First-principles data

We ran DFT-r2SCAN on Cd6S5O (No. 146) and found that its volume of the unit cell (hexagonal axes) is 852.9 Å³ and its number of formula units Z is 3.
We ran DFT-r2SCAN on IrSi2 (No. 225) and found that its unit-cell volume (12 atoms) is 182.9 Å³.